When ScWCo (space group #74) is calculated with DFT (PBEsol), the volume of the conventional unit cell (12 atoms) is 185.6 Å³. We ran BEEF-vdW on PdNiSn4 (space group R-3m) and found that its cell volume V (hexagonal axes) is 408.9 Å³, its number of atoms in the cell is 18 and its volume per atom is 22.72 Å³.